First-principles data

Li3FeF6 (Pna21) was studied in r²SCAN+U, where its bulk modulus equals 61 GPa. Within DFT (r2SCAN), H2Li2P2Zn3 (Pmm2, No. 25) is found to have a formation energy of -0.38 eV per atom. Within r²SCAN with HSE06 band edges, a Zn self-interstitial (Zn(i)) in 15R-zinc sulphide (growth conditions giving the lowest defect formation energy) is found to have a formation energy with Fermi level in mid gap of 2.21 eV. C6H6IP (P21/m, No. 11) (uniaxial [010] strain of -2.4%) was studied in HSE03, where its calculated band gap equals 3.34 eV. Within DFT (r2SCAN), the scandium boride ScB4 (P4/mbm, No. 127) is found to have a plasma frequency of 3.27 eV, a rms Fermi velocity of 5.78 ×10⁵ m/s, a resistivity times mean free path of 28.0 ×10⁻¹⁶ Ω m², a lowest plasma frequency of 2.77 eV, a highest plasma frequency of 4.08 eV and a resistivity times mean free path along best axis of 18.3 ×10⁻¹⁶ Ω m². Zn3Hg2S4Te (Imm2) (-0.8% biaxial strain in the (001) plane) was studied in PET-MAD-S 1.6 (machine-learned potential), where its volume equals 23.5 Å³ per atom. Within DFT (r2SCAN), the barium calcium zinc germanide BaCaZn2Ge2 (P-3m1, No. 164) is found to have a field gradient Vzz (Ge) of -2.66 ×10²¹ V/m², a field gradient's asymmetry (Ge) of 0.00, a quadrupole coupling size (Ge) of 12.6 MHz and a highest NQR line (Ge) of 2.10 MHz. Within DFT (r2SCAN), the Ba-Mg-Au-Al compound BaMgAu2Al2 (P-3m1, No. 164) is found to have a permittivity at 633 nm (ε1) of -2.0 and a permittivity at 633 nm (ε2) of 15.